Simulation summary

| crystal | symmetry | functional | result |
|---|---|---|---|
| NiRhPtZn | I-4m2 | r2SCAN | unit cell volume (Z = 2) 106.2 Å³ |
| TaNbW2Te8 | P-6m2 | LDA | conventional cell volume 295.6 Å³; number of formula units Z 1 |